DFT results

Compound & Symmetry & Theory & Remark & Result \\
\hline
KMnP & P4/nmm & r²SCAN & - & magnetic moment per formula unit 0.00 μB \\
Co-Ni-Al compound CoNi5Al & I4mm & GAM & another spin order may be lower & total magnetic moment per formula unit 4.16 μB \\
Ge1 O16 Ti5 Zn4 & Cm & r2SCANh & - & magnetic moment 0.00 μB/formula unit \\
BaMgPt2Ag2 & Cmmm & r²SCAN & - & magnetic moment 0.00 μB/formula unit \\
Zr-Hg compound Zr5Hg3 & I4/mcm & r²SCAN & - & magnetic moment 3.2 μB/formula unit \\
Np2O2IBr & Imma & rev-vdW-DF2 & another spin order may be lower & net magnetic moment 8.00 μB/formula unit \\
strontium zinc tungsten oxide Sr2ZnWO6 & C2/m & HSE06 & - & total moment μ_tot 0.00 μB per formula unit \\
barium copper titanium hydride BaCuTiH6 & F-43m & AM05 & another spin order may be lower & M_tot per f.u. 1.03 μB \\
W3O8Cl2 & P6 & r²SCAN & - & total spin moment per formula unit 0.00 μB \\
hafnium niobium titanium oxide HfNb2TiO8 & Cmm2 & PBEsol & another spin order may be lower & magnetic moment 1.62 μB/formula unit \\
lanthanum yttrium vanadium oxide La3YV4O16 & C222 & r²SCAN & - & magnetic moment 0.00 μB/formula unit \\
Mn-Fe-Co compound MnFe2Co3 & P-62m & r²SCAN & - & total moment μ_tot 5.75 μB per formula unit \\
AgSO4·H2O & P-1 & r²SCAN & - & total magnetic moment 0.00 μB/formula unit \\
thiospinel ZnCr2S4 & - & r2SCAN+rVV10 & - & magnetic moment 6.00 μB per formula unit \\
cobalt gold tantalum selenide Co2AuTa4Se12 & C2/m & r2SCAN+rVV10 & - & magnetic moment per formula unit 0.00 μB \\
Ba2Fe3F10 & P21/c & r2SCAN+U & - & total spin moment per formula unit 0.00 μB \\
V-Pd compound V3Pd7 & C2/m & r²SCAN & - & magnetic moment 0.00 μB/formula unit \\
BaHf3Sb4 & Fmmm & r2SCAN+rVV10 & - & total magnetic moment 0.00 μB/formula unit \\
LuScFe3Co & R-3m & r²SCAN & - & net moment 6.87 μB/formula unit \\
BaSrNCl & P21/m & r2SCAN+rVV10 & - & total spin moment 0.00 μB per formula unit \\
sodium ytterbium sulfide NaYbS2 & R-3m & r2SCAN+D3 & in its own antiferromagnetic order & magnetic moment 0.00 μB/formula unit \\
calcium chromium fluoride CaCrF6 & R-3 & r2SCAN+SOC & - & net magnetic moment 2.0 μB per formula unit \\
iron cobalt silicide Fe64CoSi63 & Pm-3m & r²SCAN & the magnetic order is undecided & total magnetic moment 2.66 μB per formula unit \\
Fe2NiSn & P4/mmm & LAK & another spin order may be lower & total spin moment per formula unit 5.77 μB \\
barium bismuth antimonide BaBiSb & P2_1/m & r2SCAN+rVV10 & - & magnetic moment 0.00 μB/formula unit \\
theophrastite (H2NiO2) & - & LDA & other calculations of this phase find no net moment & total magnetic moment 2.0 μB per formula unit \\
BiPtTiO6 & Pna21 & r2SCAN+rVV10 & - & total spin moment 0.69 μB per formula unit \\
vanadium iron cobalt germanide VFeCoGe & F-43m & r²SCAN & - & total magnetic moment per formula unit 2.00 μB \\
La-Co-Sn compound La2Co2Sn & Cmce & PBE & - & total moment μ_tot 0.00 μB per formula unit \\
hafnium manganese sulfide HfMn2S6 & P-3m1 & HSE06 & - & net magnetic moment 6.00 μB/formula unit \\
thallium strontium chloride TlSrCl3 & Pnma & r²SCAN & - & magnetic moment 0.00 μB/formula unit \\
SrIrGa4 & Pmma & r²SCAN & - & total magnetic moment per formula unit 0.00 μB \\